DFT results

With HSE12s, we obtain for tetragonal TiPtHg (space group P4/nmm) a volume of the unit cell of 106.8 Å³ and a number of formula units Z of 2.